r²SCAN gives LaTa₄O₁₂ (Im3̄m) an interband part of Im ε(ω) at a photon energy of 0.5 eV of 14, an interband part of Im ε(ω) at a photon energy of 0.75 eV of 2.4, an interband part of Im ε(ω) at a photon energy of 1 eV of 1.2, an interband part of Im ε(ω) at a photon energy of 1.25 eV of 0.79, an interband part of Im ε(ω) at a photon energy of 1.5 eV of 0.25 and an interband part of Im ε(ω) at a photon energy of 2 eV of 0.23.
r²SCAN+U predicts that ZnNiGaO₄ (C2/c) (temperature: 600 K) has a κph of 10 W m-1 K-1, a lattice thermal conductivity without isotope scattering of 11 W m-1 K-1, a lattice thermal conductivity at a grain size of 100 nm of 6.2 W m-1 K-1, a lattice component of thermal diffusivity of 2.8 mm²/s, a volumetric specific heat at constant volume of 3.79 MJ/(m³ K) and an anharmonic phonon linewidth as a percentage of phonon frequency (weighted by heat capacity) of 2.8.
HSE06 predicts that the (101) surface of C12H12CdN12 (P-1) (ending in half a plane of N over C, half a plane of N and C, from the bulk band edges) has a CBM depth below vacuum of 1.46 eV.
HSE06 + SOC gives PbSe₃ (P2₁/m) a thermoelectric power of the undoped crystal along its lowest-resistivity direction at room temperature of 594 μV K⁻¹, a thermoelectric power of the undoped crystal along its lowest-resistivity direction at 600 K of 456 μV K⁻¹, a thermoelectric power of the undoped crystal along its lowest-resistivity direction at 900 K of 382 μV K⁻¹, a thermopower S at room temperature (undoped, direction of second-highest electrical conductivity) of -418 μV K⁻¹, a thermopower S at 600 K (undoped, direction of second-highest electrical conductivity) of -268 μV K⁻¹ and a thermopower S at 900 K (undoped, direction of second-highest electrical conductivity) of -215 μV K⁻¹.
r²SCAN predicts that NaAg2GaF8 (C2/m) has an energy above the ground-state hull of 43 meV/atom, an E_coh per atom of 3.50 eV/atom and a calculated density of 4.63 g/cm3.
strained cells' levels (r²SCAN, without spin-orbit coupling) gives AgInTeSe (Cc) (temperature: 300, bands: hse06, carriers: holes, doping: 19) a DP constant for holes of 2.7 eV.
PET-MAD-S 1.6 (machine-learned potential) predicts that AlBP2 (P-4m2) (at 12 GPa) has a softest optical mode frequency at q = 0 (negative if unstable) of 185.5 cm⁻¹.
r²SCAN+rVV10 gives BaYS2F (P4/mmm) an effective hole mass parallel to the ab plane of 0.47 mₑ and a hole effective mass along the c axis of 3.2 mₑ.
MACE-MPA-0 (machine-learned potential) predicts that AgNi₂VS₄ (P4̄2m) (uniaxially strained by +1.2% along [110]) has a mean atomic volume of 21.1 Å³ per atom.
LDA predicts that Na₂BePbP₂ (P3m1) (remark: doubtful: the gap is so narrow that the bands may be inverted) has a conduction-band effective mass of 0.38 mₑ.
r²SCAN+rVV10 gives Ir(111) on Ti2N(111) (anti-rutile structure) (remark: this method failed its lab check) a work of separation (WoS) of 4.55 J/m² and a Wad (capped at 2γ_metal) of 4.55 J/m².
r²SCAN gives LuZnPO (R3̄m) (temperature: 600 K) a κph of 3.0 W m-1 K-1, a lattice thermal conductivity without isotope scattering of 3.0 W m-1 K-1, a lattice thermal conductivity at a grain size of 100 nm of 2.3 W m-1 K-1, a lattice component of thermal diffusivity of 1.2 mm²/s, a volumetric specific heat at constant volume of 2.54 MJ/(m³ K) and an anharmonic phonon linewidth as a percentage of phonon frequency (weighted by heat capacity) of 4.5.